Computed values

Crystal & Symmetry & System & Method & Remark & Result \\
\hline
TiNb$_{3}$C$_{2}$P$_{2}$ & P3m1, No. 156 & - & HSE06 & - & average DOS within approximately ±0.2 eV of the Fermi level 0.223 states/eV per atom \\
monoclinic Cu2SiS3 & Cc & - & r²SCAN + spin-orbit coupling & - & intrinsic σ/τ at 900 K 0.00041 ×10¹⁸ per Ω m s \\
InGaZnO$_{4}$ & P2/m, No. 10 & Hf$_{In}$–V$_{In}$ complex, an ordered alloy & r2SCAN & the host may rearrange around Hf_In–v_In(+1); Hf_In–v_In can rearrange into a lower defect & metastable (0/+) CTL above the VBM -0.03 eV \\
Y3PdGa12 & P4/mmm & - & r2SCAN & - & V/N 18 Å³ per atom \\
Hf$_{3}$PtCu$_{2}$ & P$\bar{3}$m1, No. 164 & - & r2SCAN & - & reflectivity at 450 nm 40 %; reflectivity at 550 nm 52 %; reflectivity at 633 nm 56 %; reflectivity at 650 nm 58 % \\
Cu3Cd & Pm-3m & - & PBEsol & - & resistivity ρ at 300 K 3 μΩ-cm \\
Mg$_{2}$HfZr$_{2}$ & I4/mmm, No. 139 & - & r2SCAN & - & formation enthalpy 0.0 eV atom⁻¹ \\
ordered Mg$_{0.4}$Cd$_{0.6}$Te$_{0.2}$S$_{0.8}$ & I$\bar{4}$m2, No. 119 & point defect In$_{Cd}$, site 4e at 0 0 0.19 & HSE06 & further charges may be stable & (0/+) CTL above the VBM 1.73 eV; (0/+) CTL below the CBM 0.04 eV \\